Calculated properties

r2SCAN run on tetragonal SiS2 (I-42d) (remark: signs depend on the cell's orientation) finished: bare electronic contribution to r41 = -1.89 pm/V, bare electronic contribution to r63 = -1.94 pm/V
r²SCAN and r²SCAN+rVV10 run on ordered MgTe0.5Se0.5 (I-42d, no. 122) (remark: signs depend on the cell's orientation) finished: bare electronic contribution to r63 = 1.14 pm/V, bare electronic contribution to r41 = 1.13 pm/V